## PaCaLi2Se4 in No. 119
r2SCAN shifted to the HSE06 gap results
long-wavelength limit of the optical refractive index n_∞: 2.33
electronic part of the relative permittivity (ε_el): 5.42
n at 589 nm: 2.47
zero-frequency electronic birefringence Δn(0): 0.029
optical anisotropy Δn (589 nm): 0.054
optical absorption edge at 1 μm⁻¹ (direct transitions only): 2.30 eV

## WCrPmO6 in No. 163
r2SCAN+U results
remark: 4f levels left out
E_hull: 18 meV atom⁻¹
mass per unit volume: 6.89 g/cm^3
non-4f contribution to the total magnetic moment: 3 μB per formula unit

## ordered Mg0.2Cd0.8S in No. 82, Ni atom occupying a Mg lattice site (Ni_Mg)
r2SCAN+rVV10 with HSE06 band edges results
(1+/0) level relative to the valence band maximum: 0.62 eV
(1+/0) level's depth below the conduction band minimum: 1.96 eV
(0/1-) level relative to the valence band maximum: 2.42 eV
(0/1-) level's depth below the conduction band minimum: 0.16 eV

## ordered Mg0.5Zn0.5MnO3 in No. 146
r2SCAN+U results
VB effective density of states at 300 K: 5.5e+20 cm⁻³
splitting between the top valence band and the next same-spin band: 0.09 eV
E_VBM − E_VBM(opposite spin): 0.38 eV

## ordered Cd0.2Zn0.8Se in No. 119, (100)-oriented surface, top layer CdZn4Se5, then CdZn4Se5
DFT (r2SCAN) results
surface energy: 0.40 J m⁻²

## PdAu2Al6 in Immm
DFT (r2SCAN) results
⟨q_Bader⟩(Pd): -3.65 e
⟨q_Bader⟩(Au): -3.55 e
⟨q_Bader⟩(Al): 1.79 e

## La4GeBiTe2 in P2/m, Sb substituting for Bi, 1 in 4
DFT (r2SCAN) results
substitutional energy: -0.56 eV

## zinc blende Si0.5Ge0.5, Ga-Sb pair (Ga_Si–Sb_Si), atomically ordered alloy
hybrid DFT (HSE06) results
net spin moment at charge 0: 0 μ_B

## Bi2CaSr2 in No. 164
r2SCAN+rVV10 results
vibrational Helmholtz free energy at 50 K: 15 meV atom⁻¹
vibrational Helmholtz free energy at 100 K: 7 meV atom⁻¹
vibrational Helmholtz free energy at 200 K: -25 meV atom⁻¹
vibrational Helmholtz free energy at 298 K: -69 meV atom⁻¹
vibrational Helmholtz free energy at 600 K: -249 meV atom⁻¹
vibrational Helmholtz free energy at 1000 K: -548 meV atom⁻¹

## Ca2YAgS4 in P2/m
DFT (r2SCAN) results
electron effective mass m*: 0.52 m₀

## Ag5VS4Cl2 in Amm2
DFT (r2SCAN) results
electron effective mass m_e* along the b direction: 0.26 m₀
electron effective mass m_e* along the c direction: 0.89 m₀
electron effective mass m_e* along the a direction: 2.5 m₀

## Cu3AsSe4 in No. 215, external pressure of 1 GPa
hybrid DFT (HSE06) results
remark: without LO-TO splitting
ω_max(Γ): 253 1/cm

## ZnNi2Cr in No. 123
DFT (r2SCAN) results
Fermi-level DOS projected onto Cr 3d orbitals (per eV per Cr atom): 0.90
Fermi-level DOS projected onto Ni 3d orbitals (per eV per Ni atom): 0.80
Fermi-level DOS projected onto Zn 3d orbitals (per eV per Zn atom): 0.009

## In2Zn2MgO6 in No. 160, +2% (11-20) biaxial strain
r2SCAN+D4 results
calculated band gap: 1.44 eV

## ordered Sr1.5Ca0.5Zn in No. 123, (110)-oriented surface, 5.5 Å thick layer
r2SCAN+SOC results
surface energy: 0.49 J m⁻²

## VSrF6 in No. 2
r2SCAN+U results
onset of opposite-spin states below the top of the valence band: 2.31 eV
opposite-spin conduction band edge above the CBM: 0.76 eV